Calculated properties

Crystal; Symmetry; System; Theory; Remark; Result; lab value
Mn2Pd7Cu2; Imm2; -; DFT (r2SCAN); -; total magnetic moment per atom 0.00 μB per atom; -
CaPtMnSi2; I-4m2; -; r2SCAN+rVV10; -; total magnetic moment per atom 0.69 μB per atom; -
Sc4AgAu2Ga; R-3m; -; DFT (r2SCAN); -; incompressibility 101 GPa; -
Y2O3 (110) [Ia-3] on top of Ga2AsP (112) [P-4m2] [zincblende (110)]; -; -; r2SCAN+rVV10; -; "work of separation 1.52 J m⁻²; smallest cross-interface atomic separation 1.90 Å; interfacial dipole shift -2.57 eV"; -
Ga5ScN6; Pmm2; -; DFT (PBEsol); -; static k value 11.1; -
SrCo2Al9; P6/mmm; -; DFT (r2SCAN); -; "F_vib(50 K) 46 meV per atom; F_vib(100 K) 44 meV per atom; F_vib(200 K) 32 meV per atom; F_vib(298 K) 11 meV per atom; F_vib(600 K) -93 meV per atom; F_vib(1000 K) -291 meV per atom"; -
wadeite-type Rb2TiSi3O9; -; temp. 600 K; DFT (r2SCAN); -; "phononic part of the thermal conductivity for heat flow along the crystallographic a axis 1.6 W m-1 K-1; b-axis lattice thermal conductivity 1.6 W m-1 K-1; c-axis lattice thermal conductivity 2.2 W m-1 K-1"; -
ZnMo2O7; P21; -; DFT (r2SCAN); -; "refractive index for light polarized along the b axis 1.724; refractive index with the optical electric field at polar angle 77° from the z-axis and azimuthal angle 180° from the x-axis 1.751; refractive index with the optical electric field at polar angle 13° from the z-axis and azimuthal angle 0° from the x-axis 1.828"; -
wurtzite AlN; P63mc; C_N; DFT (r2SCAN); -; "(+1/0) defect level above the top of the valence band 0.24 eV; (0/-1) defect level above the top of the valence band 1.22 eV"; -
Cs2PaUO6; Fm-3m; -; DFT (r2SCAN); -; E_f -3.20 eV/atom; -
RbKCaH4; I4mm; (100) surface, 11.0 Å film; TPSS; doubtful: it includes the strain energy of another functional's geometry; surface energy 0.26 J m⁻²; -
Zr6GaSb2; P-62m; -; DFT (r2SCAN); -; "EFG Vzz (Ga) -5.98 ×10²¹ V/m²; gallium electric field gradient (EFG) asymmetry parameter 0.00; unsigned quadrupole coupling constant (QCC) of Ga 24.7 MHz; highest pure quadrupole resonance frequency of gallium 12.4 MHz; EFG Vzz (Sb) 3.32 ×10²¹ V/m²; antimony electric field gradient (EFG) asymmetry parameter 0.00"; -
RbLa3F10; Fm-3m; -; r2SCAN shifted to the HSE06 gap; -; "photon energy at which the direct absorption coefficient reaches 10 μm⁻¹ 9.07 eV; direct contribution to the absorption coefficient at 589 nm 0.00 per μm; ideal solar cell efficiency for a 0.5 μm thick absorber with direct absorption only 0.0 %"; -
Ba2LaGaSe5; P-1; -; r2SCAN+rVV10 shifted to the HSE06 gap; -; "principal refractive index at 589 nm (31° from a) 2.53; n(589 nm) at 46° from c 2.54; refractive index nb at 589 nm 2.59"; -
AuSn; P21/m; -; DFT (PBEsol); -; "D(E) averaged from about 0.2 eV below to about 0.2 eV above EF 0.426 states/eV per atom; average Fermi velocity 9.679 10⁵ m/s"; -
Mg2SiO4; Cmc21; -; DFT (r2SCAN); -; "averaged Mg self-IFC 193 N/m; averaged Si self-IFC 456 N/m; averaged O self-IFC 277 N/m"; -
Ti2Al3Pt3; R-3m; 1:1 superlattice; HSEsol; -; computed bandgap energy 0.00 eV; -
Sr3VN3; Cmcm; -; DFT (r2SCAN); -; electron effective mass m* 1.10 m_0; -
Ba2ZnP2; Cmc21; -; r2SCAN+rVV10; -; electron effective mass m* 0.55 m_0; -
GeO2; Cc; -; hybrid DFT (HSE06); -; computed bandgap energy 5.51 eV; GeO2 (rutile, P42/mnm): band gap = 4.68 eV
Ta3Ni2Si; Fd-3m; -; DFT (r2SCAN); -; "5d-projected local density of states at the Fermi level per eV per tantalum atom 0.84; 3d-projected local density of states at the Fermi level per eV per nickel atom 0.57; 3p-projected local density of states at the Fermi level per eV per silicon atom 0.12"; -
TlTaS3; Pnma; -; DFT (r2SCAN); -; "K/μ 1.97; longitudinal acoustic velocity 2.91 km s⁻¹; transverse speed of sound 1.60 km s⁻¹; Debye-averaged speed of sound 1.79 km s⁻¹; θ_Debye 185 K; glass limit of κ_lat 0.41 W m-1 K-1"; -
Cr2TaMoC4; P2/m; -; MACE-MPA-0 (machine-learned potential); -; frequency of the lowest Γ-point optical mode (negative values denote imaginary frequencies) -127.4 1/cm; -
NaLi2US4; I-4m2; -; DFT (r2SCAN); -; "mean Bader atomic volume of sodium 8.2 Å3; mean Bader atomic volume of lithium 4.0 Å3; mean Bader atomic volume of uranium 18.5 Å3; mean Bader atomic volume of sulfur 31.3 Å3"; -